{"formula": "Ca₂Mn₂Ge₂N", "sg": "C2/m", "xc": "r2SCAN meta-GGA", "logarithmic derivative of the magnetic moment with respect to volume": 0.75, "bulk modulus (K) [GPa]": 71.3}